{"compound": "AgZnAsS3", "space_group": "Cc, #9", "method": "r2SCAN shifted to the HSE06 gap", "refractive index at long wavelengths": 2.67, "electronic permittivity": 7.11, "refractive index at 589 nm": 2.88, "birefringence at long wavelengths": 0.198, "birefringence at 589 nm": 0.261, "Abbe number": 9.1}
{"compound": "NiAsF", "space_group": "P2_1, #4", "method": "r2SCAN shifted to the HSE06 gap", "refractive index at long wavelengths": 4.24, "electronic permittivity": 18.0, "refractive index at 589 nm": 4.66, "birefringence at long wavelengths": 1.808, "birefringence at 589 nm": 2.591, "onset of direct absorption at 1 per μm [eV]": 1.09}
{"compound": "YHf2F11", "space_group": "Ibam, #72", "method": "r2SCAN shifted to the HSE06 gap", "refractive index at long wavelengths": 1.50, "electronic permittivity": 2.24, "refractive index at 589 nm": 1.51, "birefringence at long wavelengths": 0.019, "birefringence at 589 nm": 0.020, "Abbe number": 92}
{"compound": "Li2GeWO6", "space_group": "R3, #146", "method": "r2SCAN shifted to the HSE06 gap", "refractive index at long wavelengths": 2.03, "electronic permittivity": 4.14, "refractive index at 589 nm": 2.09, "birefringence at long wavelengths": 0.179, "birefringence at 589 nm": 0.201, "Abbe number": 26}
{"compound": "VPO4", "space_group": "P6_3mc, #186", "method": "r2SCAN+U shifted to the HSE06 gap", "refractive index at long wavelengths": 1.50, "electronic permittivity": 2.26, "refractive index at 589 nm": 1.53, "birefringence at long wavelengths": 0.002, "birefringence at 589 nm": 0.004, "Abbe number": 26}
{"compound": "NaSnBr3", "space_group": "Cmc2_1, #36", "method": "r2SCAN+rVV10 shifted to the HSE06 gap", "refractive index at long wavelengths": 2.09, "electronic permittivity": 4.36, "refractive index at 589 nm": 2.21, "birefringence at long wavelengths": 0.013, "birefringence at 589 nm": 0.007, "Abbe number": 11}
{"compound": "Ca2Cd3O5", "space_group": "C2/m, #12", "method": "r2SCAN shifted to the HSE06 gap", "refractive index at long wavelengths": 2.07, "electronic permittivity": 4.29, "refractive index at 589 nm": 2.15, "birefringence at long wavelengths": 0.010, "birefringence at 589 nm": 0.012, "onset of direct absorption at 1 per μm [eV]": 3.23}
{"compound": "RbPb3Cl7", "space_group": "C2/m, #12", "method": "r2SCAN shifted to the HSE06 gap with spin–orbit coupling", "refractive index at long wavelengths": 2.06, "electronic permittivity": 4.26, "refractive index at 589 nm": 2.16, "birefringence at long wavelengths": 0.105, "birefringence at 589 nm": 0.137, "Abbe number": 14}
{"compound": "CaPbSn2Cl8", "space_group": "P-1", "method": "r2SCAN shifted to the HSE06 gap with spin–orbit coupling", "refractive index at long wavelengths": 2.01, "electronic permittivity": 4.04, "refractive index at 589 nm": 2.09, "birefringence at long wavelengths": 0.072, "birefringence at 589 nm": 0.082, "Abbe number": 16}
{"compound": "Cs2TlUCl8", "space_group": "P2/m, #10", "method": "r2SCAN+U shifted to the HSE06 gap", "refractive index at long wavelengths": 1.73, "electronic permittivity": 3.00, "refractive index at 589 nm": 1.81, "birefringence at long wavelengths": 0.054, "birefringence at 589 nm": 0.027, "onset of direct absorption at 1 per μm [eV]": 1.63}
{"compound": "In2AlAsSe3", "space_group": "Cm, #8", "method": "r2SCAN+rVV10 shifted to the HSE06 gap", "refractive index at long wavelengths": 2.69, "electronic permittivity": 7.23, "refractive index at 589 nm": 3.01, "birefringence at long wavelengths": 0.119, "birefringence at 589 nm": 0.277, "onset of direct absorption at 1 per μm [eV]": 1.88}
{"compound": "LuOsH5", "space_group": "Cmcm, #63", "method": "r2SCAN shifted to the HSE06 gap", "refractive index at long wavelengths": 2.73, "electronic permittivity": 7.46, "refractive index at 589 nm": 2.95, "birefringence at long wavelengths": 0.264, "birefringence at 589 nm": 0.482, "onset of direct absorption at 1 per μm [eV]": 2.67}
{"compound": "Dy3WO6(BO3)", "space_group": "P63", "method": "r2SCAN shifted to the HSE06 gap", "refractive index at long wavelengths": 2.01, "electronic permittivity": 4.05, "refractive index at 589 nm": 2.05, "birefringence at long wavelengths": 0.039, "birefringence at 589 nm": 0.045, "Abbe number": 37}
{"compound": "Rb3LiCe2O6", "space_group": "C2/m", "method": "r2SCAN shifted to the HSE06 gap", "refractive index at long wavelengths": 1.88, "electronic permittivity": 3.52, "refractive index at 589 nm": 1.92, "birefringence at long wavelengths": 0.098, "birefringence at 589 nm": 0.112, "Abbe number": 27}
{"compound": "Tl2CdUS4", "space_group": "P2/m, #10", "method": "r2SCAN+rVV10 shifted to the HSE06 gap", "refractive index at long wavelengths": 2.64, "electronic permittivity": 6.95, "refractive index at 589 nm": 2.85, "birefringence at long wavelengths": 0.122, "birefringence at 589 nm": 0.202, "onset of direct absorption at 1 per μm [eV]": 2.46}
{"compound": "Na5MnO4", "space_group": "Pmn21", "method": "r2SCAN+U shifted to the HSE06 gap", "refractive index at long wavelengths": 1.73, "electronic permittivity": 2.98, "refractive index at 589 nm": 1.79, "birefringence at long wavelengths": 0.063, "birefringence at 589 nm": 0.078, "Abbe number": 12}
{"compound": "YBi15Ti12O48", "space_group": "P1", "method": "r2SCAN shifted to the HSE06 gap", "refractive index at long wavelengths": 2.36, "electronic permittivity": 5.57, "refractive index at 589 nm": 2.44, "birefringence at long wavelengths": 0.050, "birefringence at 589 nm": 0.060, "Abbe number": 23}
{"compound": "K3BiTe3", "space_group": "P2_13, #198", "method": "r2SCAN+rVV10 shifted to the HSE06 gap", "refractive index at long wavelengths": 2.45, "electronic permittivity": 6.00, "refractive index at 589 nm": 3.06, "onset of direct absorption at 1 per μm [eV]": 2.19, "theoretical onset above band gap [eV]": 0.04, "onset of direct absorption at 10 per μm [eV]": 2.30}
{"compound": "Zn2Al2S5", "space_group": "P2_1, #4", "method": "r2SCAN shifted to the HSE06 gap", "refractive index at long wavelengths": 2.21, "electronic permittivity": 4.86, "refractive index at 589 nm": 2.28, "birefringence at long wavelengths": 0.017, "birefringence at 589 nm": 0.019, "Abbe number": 23}
{"compound": "NaPuWO4(SO4)", "space_group": "I-4, #82", "method": "r2SCAN shifted to the HSE06 gap", "refractive index at long wavelengths": 1.83, "electronic permittivity": 3.34, "refractive index at 589 nm": 1.85, "birefringence at long wavelengths": 0.025, "birefringence at 589 nm": 0.030, "Abbe number": 42}
{"compound": "BaCa2ZnSe4", "space_group": "Cmcm", "method": "r2SCAN+rVV10 shifted to the HSE06 gap", "refractive index at long wavelengths": 2.32, "electronic permittivity": 5.36, "refractive index at 589 nm": 2.44, "birefringence at long wavelengths": 0.034, "birefringence at 589 nm": 0.037, "Abbe number": 14}
{"compound": "La2Pu2O7", "space_group": "Fd-3m, #227", "method": "r2SCAN shifted to the HSE06 gap", "refractive index at long wavelengths": 2.08, "electronic permittivity": 4.34, "refractive index at 589 nm": 2.15, "Abbe number": 18, "onset of direct absorption at 1 per μm [eV]": 3.09, "theoretical onset above band gap [eV]": 0.14}
{"compound": "Cu6OF11", "space_group": "P1, #1", "method": "r2SCAN shifted to the HSE06 gap", "refractive index at long wavelengths": 2.07, "electronic permittivity": 4.27, "refractive index at 589 nm": 1.92, "birefringence at long wavelengths": 0.388, "birefringence at 589 nm": 0.762, "onset of direct absorption at 1 per μm [eV]": 1.75}
{"compound": "Cs2Sb3O(PO4)3", "space_group": "P-1, #2", "method": "r2SCAN shifted to the HSE06 gap", "refractive index at long wavelengths": 1.75, "electronic permittivity": 3.05, "refractive index at 589 nm": 1.78, "birefringence at long wavelengths": 0.030, "birefringence at 589 nm": 0.033, "Abbe number": 36}
{"compound": "ordered Ag2Se0.5S0.5", "space_group": "I4_1md, #109", "method": "r2SCAN+rVV10 shifted to the HSE06 gap", "refractive index at long wavelengths": 2.77, "electronic permittivity": 7.69, "refractive index at 589 nm": 3.19, "birefringence at long wavelengths": 0.022, "birefringence at 589 nm": 0.182, "onset of direct absorption at 1 per μm [eV]": 2.06}
{"compound": "Sr2CuCrO3S", "space_group": "P4/nmm, #129", "method": "r2SCAN shifted to the HSE06 gap", "refractive index at long wavelengths": 2.23, "electronic permittivity": 4.96, "refractive index at 589 nm": 2.32, "birefringence at long wavelengths": 0.014, "birefringence at 589 nm": 0.015, "Abbe number": 16}
{"compound": "Ba3OsN3", "space_group": "P6_3/m, #176", "method": "r2SCAN shifted to the HSE06 gap", "refractive index at long wavelengths": 3.85, "electronic permittivity": 14.9, "refractive index at 589 nm": 2.19, "birefringence at long wavelengths": 0.129, "birefringence at 589 nm": 0.115, "onset of direct absorption at 1 per μm [eV]": 0.54}
{"compound": "Cs2ZrGe2O7", "space_group": "C2/c, #15", "method": "r2SCAN shifted to the HSE06 gap", "refractive index at long wavelengths": 1.80, "electronic permittivity": 3.22, "refractive index at 589 nm": 1.82, "birefringence at long wavelengths": 0.063, "birefringence at 589 nm": 0.068, "Abbe number": 47}
{"compound": "CoP3O9", "space_group": "Pccn, #56", "method": "r2SCAN+U shifted to the HSE06 gap", "refractive index at long wavelengths": 1.70, "electronic permittivity": 2.90, "refractive index at 589 nm": 1.76, "birefringence at long wavelengths": 0.077, "birefringence at 589 nm": 0.093, "Abbe number": 15}
{"compound": "BaOsTeO6", "space_group": "P312, #149", "method": "r2SCAN shifted to the HSE06 gap", "refractive index at long wavelengths": 2.51, "electronic permittivity": 6.30, "refractive index at 589 nm": 1.90, "birefringence at long wavelengths": 0.829, "birefringence at 589 nm": 0.018, "onset of direct absorption at 1 per μm [eV]": 1.32}
{"compound": "RbTl2SeF", "space_group": "P21/m", "method": "r2SCAN+rVV10 shifted to the HSE06 gap", "refractive index at long wavelengths": 2.71, "electronic permittivity": 7.33, "refractive index at 589 nm": 3.37, "birefringence at long wavelengths": 0.537, "birefringence at 589 nm": 1.025, "onset of direct absorption at 1 per μm [eV]": 1.56}
{"compound": "BiGaTeO6", "space_group": "P312, #149", "method": "r2SCAN shifted to the HSE06 gap", "refractive index at long wavelengths": 2.10, "electronic permittivity": 4.40, "refractive index at 589 nm": 2.16, "birefringence at long wavelengths": 0.006, "birefringence at 589 nm": 0.010, "Abbe number": 23}